Computed values

Cs2GaH4I (No. 125) by DFT-r2SCAN => conventional cell volume 428.5 Å³, number of formula units Z 2, volume per atom 26.78 Å³
Mg12PtIn3 (No. 123) by DFT-r2SCAN => conventional cell volume (Z = 1) 335.5 Å³
Ru2Ag3As5 (No. 36) by r²SCAN+rVV10 => conventional cell volume (Z = 16) 2758 Å³, volume per atom 17.24 Å³
ordered Ga0.5In0.5As0.5Sb0.5 (No. 160) by PW91 => conventional cell volume (hexagonal axes) 360.8 Å³, number of atoms in the cell 12
C7H5Br2NO2 (P-1) by r²SCAN+D3(BJ) => conventional cell volume (Z = 2) 409.4 Å³
InY2AlN4 (No. 115) by DFT-r2SCAN => conventional cell volume 119.4 Å³, number of formula units Z 1
LaNiGa2 (No. 65) by DFT-r2SCAN => conventional cell volume (Z = 4) 315.8 Å³
Sb6SSe3Te5 (Cm) by SevenNet-0+D3(BJ) (machine-learned potential) => conventional cell volume (30 atoms) 864.8 Å³
Ga4P3As (No. 115) by DFT-r2SCAN => conventional cell volume 166.7 Å³, number of formula units Z 1
ordered Hf0.25Zr0.25Ti0.5Se2 (No. 12) by r²SCAN+rVV10 => conventional cell volume 569.8 Å³, number of atoms in the cell 24
MgZn7O8 (Cm) by DFT-r2SCAN => conventional cell volume 377.9 Å³, number of atoms in the cell 32, volume per atom 11.81 Å³
B2Si2Ge2AsP (P-4) by PET-OMat-S (machine-learned potential) => conventional cell volume 268.7 Å³, number of formula units Z 2